- ordered Hg0.5Cd0.5Te (P63mc, hexagonal): DFT (r2SCAN) G_VRH 13.95 GPa, Hill-averaged Young's modulus 37.54 GPa, elastic constant C11 60.73 GPa, elastic constant C12 33.60 GPa, elastic constant C13 26.51 GPa
- CdIn2GeN4 (I-42m, tetragonal): DFT-PBEsol G_VRH 60.82 GPa, Hill-averaged Young's modulus 160.2 GPa, elastic constant C11 202.1 GPa, elastic constant C12 119.8 GPa, elastic constant C13 124.2 GPa, elastic constant C33 175.6 GPa
- BaPtGe2 (R-3m, rhombohedral): MACE-MPA-0 (machine-learned potential) G_VRH 24.39 GPa, Hill-averaged Young's modulus 65.28 GPa, elastic constant C11 134.2 GPa, elastic constant C12 68.83 GPa, elastic constant C13 35.67 GPa, elastic constant C33 85.59 GPa
- Ni6InSb (P-6m2, hexagonal): MACE-MPA-0 (machine-learned potential) G_VRH 63.17 GPa, Hill-averaged Young's modulus 167.3 GPa, largest normal-mode wavenumber at the simulation cell's Brillouin-zone center 233.7 cm-1, formation energy referenced to the P63/mmc phases of Ni3In and Ni3Sb -12.53 meV atom⁻¹, Poisson's ratio (Voigt–Reuss–Hill average) 0.325, longitudinal wave speed cL in a polycrystal 5.071 km s⁻¹
- CsMg4As3 (P4/mmm): PET-OMAD-S (machine-learned potential) G_VRH 18.39 GPa, Hill-averaged Young's modulus 45.41 GPa, elastic constant C11 71.52 GPa, elastic constant C12 18.85 GPa, elastic constant C13 13.74 GPa, elastic constant C33 35.99 GPa
- YScRhNi (F-43m, cubic): SevenNet-l3i5 (machine-learned potential) G_VRH 22.08 GPa, Hill-averaged Young's modulus 62.14 GPa, elastic constant C11 154.5 GPa, elastic constant C12 89.83 GPa, elastic constant C44 17.03 GPa, Poisson's ratio (Voigt–Reuss–Hill average) 0.407
- manganese diantimonide (Pnnm, orthorhombic): PET-OMat-S (machine-learned potential) G_VRH 46.66 GPa, Hill-averaged Young's modulus 121.9 GPa, Poisson's ratio (Voigt–Reuss–Hill average) 0.306, longitudinal wave speed cL in a polycrystal 4.597 km s⁻¹, S-wave velocity of the polycrystalline material 2.429 km s⁻¹, elastic-constant Debye temperature TD 293.5 K
- MnNi2Al (P4/mmm, tetragonal): PET-OMat-S (machine-learned potential) G_VRH 54.07 GPa, Hill-averaged Young's modulus 145.4 GPa, Poisson's ratio (Voigt–Reuss–Hill average) 0.345, longitudinal wave speed cL in a polycrystal 5.785 km s⁻¹, S-wave velocity of the polycrystalline material 2.816 km s⁻¹, elastic-constant Debye temperature TD 409.9 K
- ordered Sb2S0.5Te2.5 (Cm, monoclinic): SevenNet-0+D3(BJ) (machine-learned potential) G_VRH 11.28 GPa, Hill-averaged Young's modulus 31.00 GPa, Poisson's ratio (Voigt–Reuss–Hill average) 0.375
- NaMg2AlS4 (I-42m): DFT-PBEsol G_VRH 13.84 GPa, Hill-averaged Young's modulus 37.69 GPa, elastic constant C11 83.26 GPa, elastic constant C12 42.13 GPa, elastic constant C13 45.40 GPa, elastic constant C33 40.36 GPa
- MnFe4 (C2/m, monoclinic): MEAM (force field) G_VRH 81.11 GPa, Hill-averaged Young's modulus 208.5 GPa, Poisson's ratio (Voigt–Reuss–Hill average) 0.285, longitudinal wave speed cL in a polycrystal 5.876 km s⁻¹, S-wave velocity of the polycrystalline material 3.221 km s⁻¹, elastic-constant Debye temperature TD 469.3 K
- SrCaAl2Si2O8F2 (C2, monoclinic): DFT-PBEsol G_VRH 67.89 GPa, Hill-averaged Young's modulus 173.8 GPa, largest normal-mode wavenumber at the simulation cell's Brillouin-zone center 939.4 cm-1, formation energy referenced to the C2/c phases of CaAlSiO4F and SrAlSiO4F 0.925 meV atom⁻¹, Poisson's ratio (Voigt–Reuss–Hill average) 0.280, longitudinal wave speed cL in a polycrystal 7.670 km s⁻¹